Calculated properties

According to HSE06, nitrogen at the oxygen position next to lithium at the zinc position in monoclinic Ga1 In1 O4 Zn1 (space group No. 10) (an ordered alloy) has a metastable charge-state transition level (0/-1) referenced to the VBM of 0.98 eV and a metastable charge-state transition level (0/-1) under the CBM of 2.01 eV. According to PBE0, nitrogen at the oxygen position next to hafnium at the aluminum position in sapphire (Al2O3) has a metastable charge-state transition level (+3/+2) referenced to the VBM of 0.80 eV. According to r2SCAN, tungsten at the hafnium position next to silicon at the hafnium position in Hf1 O4 Zr1 (space group No. 7) (an ordered alloy) has a metastable charge-state transition level (-1/-2) referenced to the VBM of 4.18 eV and a metastable charge-state transition level (-4/-5) referenced to the VBM of 4.56 eV. According to PBE0, a missing oxygen atom next to silver at the zinc position in O1 Zn1 has a metastable charge-state transition level (+1/0) referenced to the VBM of 2.04 eV and a metastable charge-state transition level (0/-1) referenced to the VBM of 1.99 eV. According to HSE06, chlorine at the tellurium position next to chlorine at the tellurium position in Te1 Zn1 (remark: the host may rearrange around Cl_Te–Cl_Te(0)) has a metastable charge-state transition level (+1/0) referenced to the VBM of 0.95 eV and a metastable charge-state transition level (+1/0) under the CBM of 1.29 eV. At the HSE06 level, chlorine at the sulfur position next to aluminum at the zinc position in zinc-blende ZnS (space group No. 216) (remark: Al_Zn–Cl_S(+2) is lower with its parts further apart) shows a metastable charge-state transition level (+2/+1) referenced to the VBM of 2.81 eV and a metastable charge-state transition level (+2/+1) under the CBM of 0.57 eV.